{"formula": "H4Li2Pt", "sg": "I4/mmm", "xc": "r²SCAN+rVV10", "conventional cell volume (28 atoms) [Å³]": 263.5}
{"formula": "MoSe6SnTa", "sg": "P3m1", "xc": "rVV10", "conventional cell volume [Å³]": 213.2, "number of formula units Z": 1}
{"formula": "KNaNb2O6", "sg": "R3", "xc": "r²SCAN", "conventional cell volume (hexagonal axes) [Å³]": 380.7, "number of atoms in the cell": 30}
{"formula": "InGa2AlP4", "sg": "P-4m2", "xc": "GFN1-xTB (tight binding)", "conventional cell volume [Å³]": 183.4, "number of formula units Z": 1}
{"formula": "antiperovskite BiNSr3", "xc": "r²SCAN", "conventional cell volume [Å³]": 142.5, "number of atoms in the cell": 5}
{"formula": "Cd2Pb4Se5Te", "sg": "P-3m1", "xc": "rVV10", "conventional cell volume [Å³]": 350.1, "number of formula units Z": 1}
{"formula": "Au3Bi2K3", "sg": "P-3m1", "xc": "r²SCAN+rVV10", "conventional cell volume [Å³]": 305.9, "number of atoms in the cell": 8, "volume per atom [Å³]": 38.24}
{"formula": "Al3La3LiSe14Y3", "sg": "P3", "xc": "r²SCAN+rVV10", "conventional cell volume [Å³]": 586.6, "number of atoms in the cell": 24, "volume per atom [Å³]": 24.44}
{"formula": "La3Sb", "sg": "Pm-3m", "xc": "PBE", "conventional cell volume (Z = 1) [Å³]": 125.6}
{"formula": "V3WZr2", "sg": "R-3m", "xc": "PET-OMat-S (machine-learned potential)", "conventional cell volume (hexagonal axes, Z = 3) [Å³]": 308.0, "volume per atom [Å³]": 17.11}
{"formula": "cupric sulfide", "sg": "R3m", "xc": "r²SCAN", "conventional cell volume (hexagonal axes, 18 atoms) [Å³]": 310.3}
{"formula": "Au5Ca2PtY4", "sg": "I4/mmm", "xc": "PET-MAD-S 1.6 (machine-learned potential)", "conventional cell volume (24 atoms) [Å³]": 553.6, "volume per atom [Å³]": 23.07}
{"formula": "Cu18O36Sc17Y", "sg": "P-3m1", "xc": "r²SCANh", "conventional cell volume (72 atoms) [Å³]": 922.3}
{"formula": "VGa2", "sg": "P6/mmm", "xc": "PET-OMat-S (machine-learned potential)", "conventional cell volume [Å³]": 44.76, "number of formula units Z": 1}
{"formula": "NiPtRu2", "sg": "Cm", "xc": "PBEsol", "conventional cell volume (8 atoms) [Å³]": 104.8}
{"formula": "Cu3PtRh2", "sg": "P3m1", "xc": "LDA", "conventional cell volume [Å³]": 75.65, "number of atoms in the cell": 6}